First-principles data

According to HSE06 + SOC, positive charge carriers (holes) in Se₃Sn (P2₁/m) has a highest power factor over relaxation time (300 K) of 3.4 ×10¹⁰ W/(m K² s), a highest power factor over relaxation time (600 K) of 9.3 ×10¹⁰ W/(m K² s) and a highest power factor over relaxation time (900 K) of 13 ×10¹⁰ W/(m K² s). According to HSE06 + SOC, electrons in Ba4Sn3O10 (I4/mmm) has a highest power factor over relaxation time (300 K) of 2.7 ×10¹⁰ W/(m K² s), a highest power factor over relaxation time (600 K) of 6.9 ×10¹⁰ W/(m K² s) and a highest power factor over relaxation time (900 K) of 11 ×10¹⁰ W/(m K² s). According to r2SCAN + SOC, electrons as charge carriers in ordered GeTe₀.₇₅S₀.₂₅ (P2/c) (remark: The undoped crystal's own electrons and holes change the coefficient by 10 μV/K or more up to 10¹⁹ per cm³ at 600 K and up to 10²⁰ at 900 K, and the second set's often at heavier doping and lower temperature too. Those values, of which some even have their sign reversed, hang on the gap, and on giving electrons and holes the same relaxation time. r2SCAN usually makes a gap too narrow. HSE06 gives these bands a gap of 0.65 eV) has a highest power factor over relaxation time (300 K) of 33 ×10¹⁰ W/(m K² s), a highest power factor over relaxation time (600 K) of 99 ×10¹⁰ W/(m K² s) and a highest power factor over relaxation time (900 K) of 160 ×10¹⁰ W/(m K² s). According to HSE06 + SOC, electrons as charge carriers in Al₇S₁₀ (R32) has a highest power factor over relaxation time (300 K) of 9.7 ×10¹⁰ W/(m K² s), a highest power factor over relaxation time (600 K) of 16 ×10¹⁰ W/(m K² s) and a highest power factor over relaxation time (900 K) of 18 ×10¹⁰ W/(m K² s). According to r2SCAN + SOC, positive charge carriers (holes) in Se₂TeZn₃ (Cc) has a highest power factor over relaxation time (300 K) of 6.3 ×10¹⁰ W/(m K² s), a highest power factor over relaxation time (600 K) of 20 ×10¹⁰ W/(m K² s) and a highest power factor over relaxation time (900 K) of 36 ×10¹⁰ W/(m K² s). At the r2SCAN + SOC level, holes in CaAlO(BO3) (Ccc2) (remark: The holes are so heavy that they may hop rather than move in bands, which the calculation assumes) shows a highest power factor over relaxation time (300 K) of 3.2 ×10¹⁰ W/(m K² s), a highest power factor over relaxation time (600 K) of 4.8 ×10¹⁰ W/(m K² s) and a highest power factor over relaxation time (900 K) of 5.8 ×10¹⁰ W/(m K² s). At the r2SCAN + SOC level, electrons in Cu2HgSnS4 (I-42m) (remark: The undoped crystal's own electrons and holes change the coefficient by 10 μV/K or more up to 10¹⁸ per cm³ at 300 K, up to 10¹⁹ at 600 K and up to 10¹⁹ at 900 K, and the second set's often at heavier doping and lower temperature too. Those values hang on the gap, and on giving electrons and holes the same relaxation time. r2SCAN usually makes a gap too narrow. HSE06 gives these bands a gap of 0.70 eV) shows a highest power factor over relaxation time (300 K) of 0.84 ×10¹⁰ W/(m K² s), a highest power factor over relaxation time (600 K) of 4.7 ×10¹⁰ W/(m K² s) and a highest power factor over relaxation time (900 K) of 12 ×10¹⁰ W/(m K² s). At the HSE06 + SOC level, positive charge carriers (holes) in Ba₂O₁₀P₂U (P1̄) (remark: The holes are so heavy that they may hop rather than move in bands, which the calculation assumes) shows a highest power factor over relaxation time (300 K) of 2.1 ×10¹⁰ W/(m K² s) and a highest power factor over relaxation time (600 K) of 1.9 ×10¹⁰ W/(m K² s).